First-principles data

- Ge2Sb2Se5 [P-3m1], -1% strain applied along the [1-100] axis: rev-vdW-DF2 mean atomic volume 25.2 Å³/atom
- Na5YMo4O16 [I4_1/a]: r2SCAN meta-GGA theoretical direct gap Eg^dir 4.29 eV
- a-Hf0.8Be0.2O1.8/4H-SiC: r2SCAN with hybrid band edges (remark: a learned potential made the glass; this method failed a lab check: barrier for electrons) conduction band offset of Hf0.8Be0.2O1.8 with respect to 4H-SiC 1.034 eV
- ordered MgS0.2Se0.8 [Immm]: PBEsol+D3(BJ) (remark: doubtful) effective mass of electrons 0.29 m_0
- tetragonal In(001)/cubic PtAl(100): r2SCAN+rVV10 ideal work of separation 1.76 J/m², minimum distance across the interface d_min 2.71 Å, CPD -0.647 eV
- Pb3Zn2Se5 [R3m], (0001) biaxial strain, ε = +1%: r2SCAN+rVV10 theoretical energy gap 1.01 eV
- SrCaAg2Bi2 [P3m1]: r2SCAN+rVV10 dNN(Ag–Bi) 2.86 Å, dNN(Ca–Ag) 3.15 Å, dNN(Sr–Ag) 3.32 Å
- Li14Tc2N9 [P-3]: HSE06 hybrid DFT magnitude of the largest Tc magnetic moment within atomic spheres 0.22 μ_B
- Cu2MnO2F [P-1]: r2SCAN meta-GGA total magnetic moment per atom 0.67 Bohr magnetons per atom
- FrOH·H2O [Amm2]: r2SCAN meta-GGA effective mass of electrons 0.36 m_0
- Co, film, in (0001) orientation,, around 15 angstroms thick, outermost cobalt swapped out for copper: r2SCAN meta-GGA work function φ 4.78 eV
- cubic BP(111)B/hexagonal WSe2(0001): r2SCAN+rVV10 minimum distance across the interface d_min 3.45 Å, potential step due to the interface dipole 0.599 eV
- Fe2Si3 [P-3m1]: r2SCAN meta-GGA intensity reflection coefficient at 450 nm 36 %, intensity reflection coefficient at 550 nm 36 %, intensity reflection coefficient at 633 nm 42 %, intensity reflection coefficient at 650 nm 43 %
- Ca3UHf2N6 [C2/m]: r2SCAN meta-GGA site-projected magnetic moment of U 0.90 μ_B
- KPd(SO4)2 [C2/m]: HSE06 hybrid DFT theoretical energy gap 2.11 eV
- La6ZnGe2S14 [P3], conduction electrons: HSE06 with spin–orbit coupling highest power factor normalised by the relaxation time at 300 K 6.8 ×10¹⁰ W/(m K² s), highest power factor normalised by the relaxation time at 600 K 13 ×10¹⁰ W/(m K² s)
- InGa3P3As [R3m], -1.5% biaxial strain in the (0001) plane: r2SCAN meta-GGA theoretical Eg (direct) 0.815 eV
- LaPd5Ga2 [Immm]: r2SCAN meta-GGA EFG Vzz (La) -3.25 ×10²¹ V/m², ηQ(La) 0.93, modulus of the lanthanum nuclear quadrupole coupling e²Qq/h 16.2 MHz, highest-frequency La NQR line 3.14 MHz, EFG Vzz (Ga) 4.88 ×10²¹ V/m², ηQ(Ga) 0.52
- BiFe(AsO4)2 [I-4m2]: r2SCAN+U formation energy relative to the convex hull 133 meV per atom, mass density 5.93 g/cm^3, DFT+SOC formation energy -1.353 eV atom⁻¹
- Ti3Fe2Co [P4/mmm]: r2SCAN meta-GGA real part of the dielectric function at 633 nm 8.1, optical dielectric constant (imaginary part, 633 nm) 28
- GaAl4Sb5 [Imm2], Si on Ga's site, in the growth that favours it most: r2SCAN+rVV10 with HSE06 band edges formation energy with the Fermi level at midgap 0.90 eV
- Mn2Co2NiIrGa2 [P-4m2]: r2SCAN meta-GGA (remark: metallic, and in good metals electrons carry most of the heat) ratio of bulk to shear moduli (K/G) 2.08, P-wave velocity VP 5.47 km/s, S-wave velocity VS 2.96 km/s, average sound velocity 3.30 km/s, T_Debye 426 K, glass limit of κ_lat 1.2 W/(m K)
- Pd8AsTe2 [C2/m]: r2SCAN meta-GGA real part of the dielectric function at 633 nm -1.9, optical dielectric constant (imaginary part, 633 nm) 16
- YScAl2 [Fm-3m]: r2SCAN meta-GGA absorption cross section per unit volume of a small sphere in water from 400 to 700 nm 13 μm²/μm³, absorption cross section per unit volume of a small sphere in water from 700 to 1350 nm 3.0 μm²/μm³